r2SCAN gives Y8GaP3Se4 (space group R-3m, #166) an energy above the convex hull of 18 meV/atom, a cohesive energy (E_coh) of 5.38 eV per atom, a density of states at the Fermi energy of 0.27 per eV per atom, an unrenormalized Sommerfeld coefficient γ0 of 10.2 mJ/(mol K²) and a density of 5.16 g/cm^3.